{"formula": "Rb₄PbNp₃O₁₂", "sg": "Im3̄m", "xc": "r²SCAN", "sizes of spin moments (with spin-orbit coupling, Np) [μB]": 0.88}
{"formula": "La14ScMg", "sg": "P4/mmm", "xc": "r²SCAN", "shear modulus [GPa]": 15.0, "Young's modulus [GPa]": 37.6, "Poisson ratio": 0.25, "density [g/cm³]": 5.92, "hydrostatic bulk modulus [GPa]": 25.2, "universal anisotropy index": 0.95}
{"formula": "CdBeS₂(110) surface", "sg": "Pmc2₁", "case": "terminated by CdBeS over S, from the bulk band edges", "xc": "r²SCAN", "surface electron affinity [eV]": 3.27}
{"formula": "ZnScInF₆", "sg": "P312", "xc": "r²SCAN", "volume [Å³ per atom]": 16.8}
{"formula": "Ag₂AsPS₄", "sg": "P1", "xc": "r2SCAN+rVV10", "mean electron mass [electron masses]": 0.96}
{"formula": "ZrNb2Fe5", "sg": "R-3m", "xc": "r²SCAN", "net moment [μB per atom]": 1.30}
{"formula": "La₂Au₆Sn", "sg": "P3̄m1", "xc": "r²SCAN", "energy of formation [eV per atom]": -0.69}
{"formula": "PdCu2Al4", "sg": "I4/mmm", "xc": "r²SCAN", "volume [Å³ per atom]": 14.7}
{"formula": "glassy Se-Sb-Te (25 at.% Sb and 21 at.% Te, balance Se)", "xc": "r2SCAN+rVV10", "remark": "a learned potential made the glass", "density [g/cm³]": 5.28}
{"formula": "cubic CaZrF6", "sg": "Fm-3m", "xc": "r2SCAN+D3(BJ)+SOC", "computed band gap [eV]": 7.68}
{"formula": "K₅EuTaP₄", "sg": "Cc", "xc": "r2SCAN+rVV10", "volume [Å³ per atom]": 30.2}
{"formula": "CrPd15Sb4", "sg": "P4/mmm", "xc": "r²SCAN", "sizes of spin moments (with spin-orbit coupling, Cr) [μB]": 3.60}
{"formula": "Cs₂KV₃F₁₂", "sg": "P1̄", "xc": "r2SCAN+U", "energy above hull [meV/atom]": 0.0, "density [g/cm³]": 3.76}
{"formula": "Nb₂V₃Al", "sg": "R3̄m", "case": "ε_biax = +2.4% in the (112̄0) plane", "xc": "DFT-LDA", "density of states within about 0.2 eV of the Fermi level [states/eV per atom]": 1.055}
{"formula": "Cd2Zn3S2Se3", "sg": "Imm2", "case": "+1% biaxial strain in the (001) plane", "xc": "GGA-PBEsol", "lowest optical phonon at the zone centre (negative if imaginary) [cm⁻¹]": 35.49}
{"formula": "Al2Si2O7", "sg": "C2/c", "case": "Ti on Al's site, in the growth that favours it most", "xc": "r2SCAN with HSE06 band edges", "formation energy with Fermi level at valence band top (charge +1) [eV]": -2.94, "formation energy with Fermi level at valence band top (charge -1) [eV]": 7.31, "formation energy with Fermi level at valence band top (charge -2) [eV]": 13.16, "formation energy with Fermi level at valence band top (charge -3) [eV]": 21.20}
{"formula": "V₂PdPt₃", "sg": "Pmm2", "xc": "r²SCAN", "elastic constant (C44) [GPa]": 146, "elastic constant (C55) [GPa]": 67.4, "elastic constant (C66) [GPa]": 143}
{"formula": "Sc₃ZnAl₂", "sg": "P4/mmm", "xc": "GGA-PBEsol", "bulk modulus [GPa]": 83}
{"formula": "SrIrGe₃", "sg": "I4mm", "xc": "r²SCAN", "net moment [μB per atom]": 0.00}
{"formula": "Fr₃NdSb₂O₆", "sg": "P3̄m1", "xc": "r²SCAN", "distance to the next valence band [eV]": 0.66}
{"formula": "CaIn2B2O7", "sg": "R32", "case": "at 2 GPa", "xc": "TPSS", "computed band gap [eV]": 2.73}
{"formula": "Ba₂Zn₃As₂O₂(101) surface", "sg": "I4/mmm", "case": "terminated by ZnO over As, from the bulk band edges", "xc": "r²SCAN", "surface ionization energy [eV]": 4.39}
{"formula": "Sr₂In₇", "sg": "P3̄m1", "xc": "r²SCAN", "elastic constant (C11) [GPa]": 58.9, "elastic constant (C12) [GPa]": 34.7, "elastic constant (C13) [GPa]": 28.4, "elastic constant (C33) [GPa]": 71.0, "elastic constant (C44) [GPa]": 14.9, "elastic constant (C14) [GPa]": -4.9}
{"formula": "molybdenum ditelluride (MoTe₂)", "sg": "P6̄m2", "xc": "r2SCAN + SOC", "remark": "The undoped crystal's own electrons and holes change the coefficient by 10 μV/K or more up to 10¹⁹ per cm³ at 900 K, and the second set's often at heavier doping and lower temperature too. Those values hang on the gap, and on giving electrons and holes the same relaxation time. r2SCAN usually makes a gap too narrow. HSE06 gives these bands a gap of 1.17 eV", "undoped conductivity over relaxation time (a, 600 K) [×10¹⁸ per Ω m s]": 0.0022, "undoped conductivity over relaxation time (a, 900 K) [×10¹⁸ per Ω m s]": 0.076}
{"formula": "tetragonal BaTiO₃(110) on an orthorhombic Sc₂Te₃(001) substrate", "xc": "r2SCAN+rVV10", "work of separation [J/m²]": 1.29, "shortest distance across [Å]": 1.90, "interface dipole [eV]": -0.78}
{"formula": "ordered Sr₀.₂Ca₀.₈O", "sg": "C2/m", "case": "Li on the Sr site (LiSr)", "xc": "DD-RSH-CAM", "remark": "further charges may be stable", "transition level above valence band (0/-1) [eV]": 1.83, "transition level below conduction band (0/-1) [eV]": 5.02}
{"formula": "InSb₂Se₃(0001) surface", "sg": "P3̄m1", "case": "terminated by Sb over Sb and, on the other side, terminated by Se over Sb", "xc": "r2SCAN+rVV10", "mean surface energy [J/m²]": 0.16, "cleavage energy [meV/Å²]": 20.6, "mean tensile surface stress averaged over directions [N/m]": 0.6}
{"formula": "C₂₀H₃₀N₈O₈", "sg": "P1̄", "xc": "r2SCAN + SOC", "valence spin splitting [meV]": 0.00, "valence spin splitting coefficient α [eV Å]": 0.00, "conduction spin splitting [meV]": 0.00, "conduction spin splitting coefficient α [eV Å]": 0.00}
{"formula": "β-silicon nitride", "sg": "P6₃/m", "case": "C–Mg defect pair (CN–MgSi)", "xc": "r²SCAN", "remark": "C_N–Mg_Si can rearrange into a lower defect", "transition level above valence band (+2/+1) [eV]": -0.44, "transition level above valence band (+1/0) [eV]": -0.04, "transition level above valence band (0/-1) [eV]": 1.06, "transition level above valence band (-1/-2) [eV]": 1.88, "transition level above valence band (-2/-3) [eV]": 2.87}
{"formula": "V12NiPt3", "sg": "Pmmm", "xc": "r²SCAN", "energy of formation [eV per atom]": -0.41}
{"formula": "BiAuOS", "sg": "C2/m", "xc": "HSE06 + SOC", "undoped Seebeck coefficient (third, 300 K) [μV/K]": -95, "undoped Seebeck coefficient (third, 600 K) [μV/K]": -102, "undoped Seebeck coefficient (third, 900 K) [μV/K]": -99}
{"formula": "PtSi64", "sg": "R-3m", "xc": "r2SCANh", "density [g/cm³]": 2.55, "energy above competing phases [meV/atom]": 39}